First-principles data

At the PET-OMat-S (machine-learned potential) level, tetragonal WPbBa<sub>2</sub>O<sub>6</sub> (I4/m, #87) shows a unit-cell volume of 335.9 Å³, a number of atoms in the cell of 20 and a volume per atom of 16.79 Å³.
According to r2SCAN, monoclinic InPd<sub>2</sub>Si (P2<sub>1</sub>/m, #11) has a unit cell volume of 137.0 Å³, a number of formula units Z of 2 and a volume per atom of 17.12 Å³.
At the rMS-RPBEl level, tetragonal Ga<sub>2</sub>Ir<sub>2</sub>Mg (P4/mbm, #127) shows a volume of the unit cell (Z = 2) of 151.1 Å³.
At the PBEsol level, delta-AuSn (P63/mmc) shows a unit cell volume (4 atoms) of 90.22 Å³ and a volume per atom of 22.55 Å³.
According to PBEsol, orthorhombic Mo<sub>5</sub>WNb<sub>6</sub> (Immm, #71) has a volume of the unit cell of 390.9 Å³ and a number of formula units Z of 2.
According to r2SCAN+rVV10, hexagonal Ta<sub>3</sub>SI<sub>7</sub> (P6<sub>3</sub>mc, #186) has a volume of the unit cell of 671.4 Å³, a number of formula units Z of 2 and a volume per atom of 30.52 Å³.
According to r2SCAN, CrMn (Pm-3m) has a volume of the conventional unit cell (Z = 1) of 28.20 Å³.
At the r2SCAN level, orthorhombic AgKO<sub>2</sub> (Pmmm, #47) shows a cell volume V of 62.60 Å³ and a number of atoms in the cell of 4.
According to PBEsol, rock-salt europium monosulfide (Fm-3m, #225) has a cell volume of 186.9 Å³ and a number of atoms in the cell of 8.
According to PET-OMAD-S (machine-learned potential), orthorhombic Cd<sub>5</sub>S<sub>2</sub>Se<sub>2</sub>Te (Imm2, #44) has a unit-cell volume of 555.2 Å³ and a number of formula units Z of 2.
At the r2SCAN+D3(BJ)-ATM level, trigonal HgCd<sub>5</sub>Se<sub>6</sub> (P31m, #157) shows a volume of the conventional unit cell of 343.4 Å³, a number of atoms in the cell of 12 and a volume per atom of 28.62 Å³.
According to HSE06, Y3BiO6 (R-3) has a cell volume (hexagonal axes) of 927.0 Å³ and a number of atoms in the cell of 60.
At the r2SCAN+rVV10 level, CdIn2Se4 (P4122) shows a unit cell volume of 738.1 Å³ and a number of formula units Z of 4.
According to r2SCAN+rVV10, monoclinic PmKCs<sub>2</sub>Cl<sub>6</sub> (P2<sub>1</sub>/c, #14) has a volume of the unit cell of 695.6 Å³ and a number of formula units Z of 2.
At the SCAN level, trigonal Na<sub>3</sub>KTe<sub>2</sub>O<sub>6</sub> (P-3, #147) shows a unit-cell volume (12 atoms) of 192.4 Å³.
At the r2SCAN+rVV10 level, SnGeS3 (P-31m) shows a volume of the conventional unit cell of 229.3 Å³, a number of formula units Z of 2 and a volume per atom of 22.93 Å³.
At the r2SCAN level, antiferrodistortive strontium titanium oxide shows a unit cell volume (20 atoms) of 238.3 Å³.
At the LDA level, tetragonal AlCo<sub>6</sub>Ni (P4/mmm, #123) shows a volume of the unit cell (Z = 1) of 82.36 Å³.
At the PBEsol level, hexagonal Mo<sub>2</sub>TaN<sub>3</sub> (P-6m2, #187) shows a unit cell volume of 120.9 Å³ and a number of atoms in the cell of 12.
According to r2SCAN+U, monoclinic La<sub>2</sub>CuSe<sub>4</sub>O<sub>12</sub> (P2<sub>1</sub>/c, #14) has a cell volume (38 atoms) of 600.0 Å³.
At the r2SCAN level, CuZr2S4 (Fd-3m) shows a conventional cell volume of 1126 Å³, a number of formula units Z of 8 and a volume per atom of 20.11 Å³.
At the r2SCAN level, orthorhombic Al<sub>2</sub>LaCa (Amm2, #38) shows a conventional cell volume of 234.8 Å³, a number of formula units Z of 2 and a volume per atom of 29.35 Å³.
According to r2SCAN+rVV10, monoclinic C<sub>7</sub>H<sub>6</sub>O<sub>2</sub> (P2<sub>1</sub>/c, #14) has a conventional cell volume of 550.8 Å³ and a number of formula units Z of 4.
At the PET-OMAD-S (machine-learned potential) level, AlB2-type yttrium diboride (P6/mmm, #191) shows a unit cell volume (3 atoms) of 35.49 Å³.